Simulation summary

| crystal | space group | functional | G-modulus [GPa] | Young's modulus E [GPa] | Poisson coefficient | ρ_calc [g/cm3] | bulk modulus −V(∂P/∂V) [GPa] | AU |
|---|---|---|---|---|---|---|---|---|
| MnAsSe | P21/c | r²SCAN | 28.5 | 75.1 | 0.32 | 5.51 | 67.2 | 0.31 |